First-principles data

r²SCAN+rVV10 run on LaSbTe3 [Cmcm] finished: net magnetic moment = 0.00 μB per atom
PBEsol on HSE06 bands + spin-orbit coupling run on In7GaP8 [F-43m], holes finished: highest phonon energy = 43 meV
vdW-DF-cx run on GaAsO4 [Cmmm] finished: mean electron effective mass = 0.20 electron masses
r2SCAN run on NaO8 [R-3m] finished: mean Bader basin volume (Na) = 8.9 Å³, mean Bader basin volume (O) = 15.0 Å³
r2SCAN run on VRb3O3Se [P2_1/m] finished: mean Bader basin volume (Rb) = 27.6 Å³, mean Bader basin volume (V) = 8.4 Å³, mean Bader basin volume (O) = 19.3 Å³, mean Bader basin volume (Se) = 43.2 Å³
PBEsol run on Ir6CoFe2 [P-31m], +1.5% biaxial strain in the (0001) plane finished: calculated band gap = 0.00 eV
HSE06 run on RhBr3 [P-31c] finished: calculated band gap = 2.59 eV
r²SCAN+rVV10 run on cubic sodium bromide (100) on monoclinic Sb2AsS2(20-1) finished: work of separation = 0.253 J/m², shortest distance across = 3.44 Å, interface dipole = 0.0554 eV
MACE-MPA-0 (machine-learned potential) run on Cu8AgNiPt2 [P2/m] finished: formation energy = -0.04 eV per atom
r²SCAN+rVV10 run on C9H13NO3 [P2_1] finished: energy above hull = 159 meV/atom, cohesive energy = 4.67 eV/atom, density = 1.39 g/cm³
r²SCAN+rVV10 run on K3Mg2Br7 [Cmmm] finished: energy above hull = 68 meV/atom, cohesive energy = 3.19 eV/atom, density = 3.30 g/cm³
PBEsol run on cubic antiperovskite Na3TeH (remark: without LO-TO splitting) finished: highest zone-center phonon frequency = 718 cm⁻¹
PBEsol run on Co2CdF6 [P-31m], Al_Co defect, 1 in 6 (remark: doubtful: it relaxed to a cell whose proportions differ from the given one's by over 8%) finished: substitution energy = -5.79 eV
r²SCAN+rVV10 shifted to the HSE06 gap run on Sr2InSe4 [P-1] finished: calculated onset above band gap = 0.09 eV, onset of direct absorption at 10 per μm = 3.33 eV, direct absorption at 589 nm = 1.2 per μm, efficiency of an ideal solar cell 0.5 μm thick by direct absorption = 20.1 %
r²SCAN+rVV10 run on Zn5Se4S [I-4] finished: shear modulus = 31 GPa, Young's modulus = 81 GPa
r²SCAN+U shifted to the HSE06 gap run on Mn2NiO4 [P1] finished: calculated onset above band gap = 0.30 eV, onset of direct absorption at 10 per μm = 2.53 eV, direct absorption at 589 nm = 6.9 per μm, efficiency of an ideal solar cell 0.5 μm thick by direct absorption = 21.5 %
r²SCAN+rVV10 with HSE06 band edges run on Zn2TeSe [Cm], Se_i defect, in the growth that favours it most finished: formation energy with Fermi level at valence band top (charge +2) = 2.31 eV, formation energy with Fermi level at valence band top (charge +1) = 2.65 eV, formation energy with Fermi level at valence band top (charge 0) = 2.74 eV, formation energy with Fermi level at valence band top (charge -1) = 5.01 eV, formation energy with Fermi level at valence band top (charge -2) = 6.92 eV
r2SCAN run on Mn2AlSi [P4/mmm] (remark: doubtful: the run may have ended in a false, metastable or unconverged electronic or spin state) finished: elastic constant C11 = -88.01 GPa, elastic constant C12 = -37.31 GPa, elastic constant C13 = -45.56 GPa, elastic constant C33 = 193.7 GPa
r2SCAN run on La6Ge3N2 [I4/mmm] finished: wavelength (dip in reflectance) = 740 nm, reflectance (dip in reflectance) = 36 %
r2SCAN run on Al2Fe9V [P4/mmm] finished: mean Bader basin volume (V) = 10.6 Å³, mean Bader basin volume (Fe) = 13.4 Å³, mean Bader basin volume (Al) = 7.0 Å³
r²SCAN+rVV10 run on Sr2CaGaO [P4/mmm] finished: unscreened plasma energy of free electrons = 2.55 eV, least unscreened plasma energy over polarisations = 2.36 eV, lowest plasmon = 8.33 eV, sunlight absorbed by an opaque piece = 61 %, daylight through a 10 nm film = 41 %, width of hyperbolic range = 0.00 eV
r2SCAN run on BaAgGe2 [Cmcm] finished: volume = 25.1 Å³ per atom
PBEsol run on B5N2P2As [I-4m2], at 5 GPa finished: lowest optical phonon at the zone centre (negative if imaginary) = 170.8 cm⁻¹
r²SCAN shifted to the HSE06 gap + spin-orbit coupling run on ZrTh3Sr4N8 [R-3m] finished: refractive index at 589 nm (across c) = 2.88, refractive index at 589 nm (along c) = 2.85